First-principles data

Calculations on the (010) surface of Fe2CoNi3 (Cmmm) (5.2 Å film) with r2SCAN meta-GGA yield a calculated band-gap energy of 0.00 eV.
With r2SCAN+U, we obtain for CaFe2P4O14 (P-1) a Ca a-axis RMS displacement at 298 K of 0.143 angstrom, an rms vibrational amplitude of Ca in the b direction at 298 K of 0.089 angstrom, a √⟨u_c²⟩ of Ca at 298 K of 0.118 angstrom, a Fe a-axis RMS displacement at 298 K of 0.073 angstrom, an rms vibrational amplitude of Fe in the b direction at 298 K of 0.073 angstrom and a √⟨u_c²⟩ of Fe at 298 K of 0.076 angstrom.
Calculations on L10 AlMn with r2SCAN meta-GGA yield a μ_0M (r2SCAN) of 0.00 T.
With HSE06 hybrid DFT, we obtain for MoLi3Br8 (P2) a calculated band gap in one spin channel of 1.85 eV.
Calculations on La2O2Se (P-3m1) with HSE06 hybrid DFT yield a calculated direct gap Eg^dir of 3.63 eV, a calculated energy gap including spin-orbit interaction of 3.24 eV and a calculated lowest direct bandgap including spin-orbit interaction of 3.49 eV.
Calculations on Cd substituting for Sc in Sc2WRh9 (P4/mmm) (1 in 8) with r2SCAN meta-GGA yield a substitution energy of 2.63 eV.
Calculations on YSI (Pmmn) with r2SCAN+rVV10 yield an energy above hull (E_hull) of 0.0 meV per atom, a cohesive energy (E_coh) of 5.04 eV/atom, a theoretical density of 4.03 g cm⁻³ and a DFT+SOC formation energy of -2.071 eV/atom. Measurements on YSI (hexagonal) find a density of 4.03 g/cm³ (X-ray density).
With r2SCAN meta-GGA, we obtain for PtIrMoTa (Pmmm) a real permittivity ε′ at 633 nm of 8.1 and an imaginary part of the dielectric constant at a wavelength of 633 nm of 33.
With r2SCAN+rVV10, we obtain for Nb3TeBr4Cl3 (P3m1) an energy spacing of the two uppermost valence bands of 0.00 eV.
Calculations on TlPbCeBr6 (P-31c) with HSE06 hybrid DFT yield a calculated direct gap Eg^dir of 4.37 eV.
With r2SCAN meta-GGA, we obtain for La_Ni substitutional defect at the interface between NiSi(100) and Si(111) (0.65 x 10^14 cm^-2) (remark: another sort of site lies lower; the contact is strongly strained; an idealized interface; this method failed its lab check) an interface segregation energy with respect to a bulk-like site in NiSi of -2.46 eV.
With r2SCAN meta-GGA, we obtain for CaZn2In (Fm-3m) a Zn 3d orbital occupancy per atom of 10, an EF-referenced center of mass of the occupied Zn 3d partial DOS of -7.81 eV, an In 5s orbital occupancy per atom of 1.6, an EF-referenced center of mass of the occupied In 5s partial DOS of -6.12 eV, an In 5p orbital occupancy per atom of 3.6 and an EF-referenced center of mass of the occupied In 5p partial DOS of -2.85 eV.